compound & symmetry & functional & elastic constant C44 [GPa] & Poisson's ratio (Hill average) & longitudinal speed of sound in a polycrystal [km/s] & transverse speed of sound in a polycrystal [km/s] & elastic Debye temperature [K] \\
\hline
MgOSc2 & No. 160 & SevenNet-l3i5 (machine-learned potential) & 37.37 & 0.332 & 7.288 & 3.652 & 472.3 \\
AgIn5 & No. 140 & PBEsol & 4.60 & 0.406 & 2.867 & 1.139 & 132.8 \\